{"formula": "BaMg₂Sb₂(0001) on a trigonal SiO₂(10-11) substrate, lattice match 3", "xc": "r2SCAN+rVV10 with HSE06 band edges", "valence band lineup (film measured from the substrate) [eV]": 4.45, "conduction band lineup (film measured from the substrate) [eV]": -2.24}
{"formula": "P-4m2 InGaSb2(001) [zincblende (100)] on F-43m AlSb(100), fit 2", "xc": "r2SCAN+rVV10 with HSE06 band edges", "remark": "not checked against measurements", "valence band lineup (film measured from the substrate) [eV]": 0.59, "conduction band lineup (film measured from the substrate) [eV]": -0.85}
{"formula": "GaP(110) on an AlN(11-20) substrate", "xc": "r2SCAN+rVV10 with HSE06 band edges", "valence band lineup (film measured from the substrate) [eV]": 2.16, "conduction band lineup (film measured from the substrate) [eV]": -1.27}
{"formula": "AgInTe₂(110) on an AgGaTe₂(110) substrate", "xc": "r2SCAN+rVV10 with dielectric-dependent hybrid r2SCAN band edges", "remark": "not checked against measurements", "valence band lineup (film measured from the substrate) [eV]": -0.01, "conduction band lineup (film measured from the substrate) [eV]": -0.24}
{"formula": "cubic CdSe(111)A on a GeSb₂Te₄(0001) substrate", "xc": "r2SCAN+rVV10 with HSE06 band edges", "valence band lineup (film measured from the substrate) [eV]": -0.45}
{"formula": "BaMg₂Bi₂(10-11) on an AgCu₂PS₄(010) substrate", "xc": "r2SCAN+rVV10 with HSE06 band edges", "valence band lineup (film measured from the substrate) [eV]": 1.99, "conduction band lineup (film measured from the substrate) [eV]": 0.0661}
{"formula": "KF(100) on a PbTe(100) substrate", "xc": "r2SCAN+rVV10 with HSE06 band edges", "valence band lineup (film measured from the substrate) [eV]": -4.28, "conduction band lineup (film measured from the substrate) [eV]": 3.73}
{"formula": "orthorhombic BiVO₄(010) on a GaP(110) substrate", "xc": "r2SCAN+rVV10 with HSE06 band edges", "valence band lineup (film measured from the substrate) [eV]": -2.65, "conduction band lineup (film measured from the substrate) [eV]": -1.32}
{"formula": "Bi₂GeTe₄(0001) on a SrUO₄(01-12) substrate", "xc": "r2SCAN+rVV10 with HSE06 band edges", "valence band lineup (film measured from the substrate) [eV]": 1.71}
{"formula": "ZnAl₂Se₄(100) on a CaNb₂O₆(100) substrate", "xc": "r2SCAN+rVV10 with HSE06 band edges", "valence band lineup (film measured from the substrate) [eV]": -2.00, "conduction band lineup (film measured from the substrate) [eV]": -4.05}
{"formula": "Cu₂HgGeS₄(110) on a CdTe(110) substrate", "xc": "r2SCAN+rVV10 with HSE06 band edges", "valence band lineup (film measured from the substrate) [eV]": 0.0261, "conduction band lineup (film measured from the substrate) [eV]": -0.182}
{"formula": "C2/m In2Si2O7(110) on P42/mnm GeO2(100)", "xc": "r2SCAN+rVV10 with HSE06 band edges", "valence band lineup (film measured from the substrate) [eV]": 1.31, "conduction band lineup (film measured from the substrate) [eV]": 2.34}
{"formula": "LuTaO₄(010) on a LuNbO₄(010) substrate", "xc": "r2SCAN+rVV10 with HSE06 band edges", "valence band lineup (film measured from the substrate) [eV]": 0.0147, "conduction band lineup (film measured from the substrate) [eV]": 0.519}
{"formula": "cubic SrZrO₃(100) on a ScF₃(100) substrate", "xc": "r2SCAN+rVV10 with HSE06 band edges", "valence band lineup (film measured from the substrate) [eV]": 2.90, "conduction band lineup (film measured from the substrate) [eV]": -1.04}
{"formula": "InAs(110) on a CaTe(100) substrate", "xc": "r2SCAN+rVV10 with HSE06 band edges", "valence band lineup (film measured from the substrate) [eV]": 0.107, "conduction band lineup (film measured from the substrate) [eV]": -1.63}
{"formula": "MgSiAs₂(101) on a ZnGeAs₂(101) substrate, lattice match 3", "xc": "r2SCAN+rVV10 with dielectric-dependent hybrid r2SCAN band edges", "remark": "not checked against measurements", "valence band lineup (film measured from the substrate) [eV]": -0.70, "conduction band lineup (film measured from the substrate) [eV]": 0.30}